Formula & Space group & Theory & Result \\
\hline
Hf4Zr3N8 & C2/m & r²SCAN & plasma frequency 5.94 eV; RMS Fermi velocity 9.27 ×10⁵ m/s; λ × ρ0 13.6 ×10⁻¹⁶ Ω m²; minimum plasma frequency 5.88 eV; ħω_p (max) 6.07 eV; product of resistivity and electron mean free path along the most favourable axis 13.3 ×10⁻¹⁶ Ω m² \\
SrRu2As2 & I4/mmm & r²SCAN & plasma frequency 3.44 eV; RMS Fermi velocity 5.27 ×10⁵ m/s; λ × ρ0 23.0 ×10⁻¹⁶ Ω m²; minimum plasma frequency 3.29 eV; ħω_p (max) 3.52 eV; product of resistivity and electron mean free path along the most favourable axis 22.6 ×10⁻¹⁶ Ω m² \\
FeNi4Ru & P-1 & r²SCAN & plasma frequency 3.32 eV; RMS Fermi velocity 2.27 ×10⁵ m/s; λ × ρ0 12.5 ×10⁻¹⁶ Ω m²; minimum plasma frequency 2.71 eV; ħω_p (max) 3.80 eV; product of resistivity and electron mean free path along the most favourable axis 10.4 ×10⁻¹⁶ Ω m² \\
Fe6Pd12Zn & R-3 & r²SCAN & plasma frequency 5.00 eV; RMS Fermi velocity 4.75 ×10⁵ m/s; λ × ρ0 13.7 ×10⁻¹⁶ Ω m²; minimum plasma frequency 5.00 eV; ħω_p (max) 5.01 eV; product of resistivity and electron mean free path along the most favourable axis 13.6 ×10⁻¹⁶ Ω m² \\
LaYIrGe2 & C2/m & r²SCAN & plasma frequency 2.68 eV; RMS Fermi velocity 3.64 ×10⁵ m/s; λ × ρ0 26.9 ×10⁻¹⁶ Ω m²; minimum plasma frequency 2.07 eV; ħω_p (max) 3.23 eV; product of resistivity and electron mean free path along the most favourable axis 20.9 ×10⁻¹⁶ Ω m² \\
Ba2CaPtO6 & Fm-3m & r²SCAN & plasma frequency 1.13 eV; RMS Fermi velocity 1.66 ×10⁵ m/s; λ × ρ0 72.6 ×10⁻¹⁶ Ω m²; spin polarization P of the electric current -100 % \\
MgAg4Au5 & P4/mmm & r²SCAN & plasma frequency 7.35 eV; RMS Fermi velocity 11.7 ×10⁵ m/s; λ × ρ0 11.1 ×10⁻¹⁶ Ω m²; minimum plasma frequency 7.12 eV; ħω_p (max) 7.79 eV; product of resistivity and electron mean free path along the most favourable axis 9.93 ×10⁻¹⁶ Ω m² \\
weberite-type Ag2Te2O7 & - & r²SCAN & plasma frequency 0.55 eV; RMS Fermi velocity 1.34 ×10⁵ m/s; λ × ρ0 304 ×10⁻¹⁶ Ω m²; minimum plasma frequency 0.48 eV; ħω_p (max) 0.62 eV; product of resistivity and electron mean free path along the most favourable axis 227 ×10⁻¹⁶ Ω m² \\
Sc2ZrAlN & P4/mmm & r²SCAN & plasma frequency 3.74 eV; RMS Fermi velocity 4.33 ×10⁵ m/s; λ × ρ0 15.7 ×10⁻¹⁶ Ω m²; minimum plasma frequency 3.49 eV; ħω_p (max) 4.20 eV; product of resistivity and electron mean free path along the most favourable axis 12.9 ×10⁻¹⁶ Ω m² \\
Am4S7 & P-42m & r²SCAN & plasma frequency 3.04 eV; RMS Fermi velocity 3.21 ×10⁵ m/s; λ × ρ0 29.2 ×10⁻¹⁶ Ω m²; minimum plasma frequency 0.99 eV; ħω_p (max) 3.66 eV; product of resistivity and electron mean free path along the most favourable axis 23.0 ×10⁻¹⁶ Ω m² \\
Y3ScAg2 & P4/mmm & r²SCAN & plasma frequency 2.98 eV; RMS Fermi velocity 3.38 ×10⁵ m/s; λ × ρ0 21.0 ×10⁻¹⁶ Ω m²; minimum plasma frequency 1.33 eV; ħω_p (max) 3.53 eV; product of resistivity and electron mean free path along the most favourable axis 15.2 ×10⁻¹⁶ Ω m² \\
BaSr5Pt3 & P2/m & r²SCAN & plasma frequency 1.53 eV; RMS Fermi velocity 3.32 ×10⁵ m/s; λ × ρ0 77.8 ×10⁻¹⁶ Ω m²; minimum plasma frequency 1.24 eV; ħω_p (max) 1.65 eV; product of resistivity and electron mean free path along the most favourable axis 57.5 ×10⁻¹⁶ Ω m² \\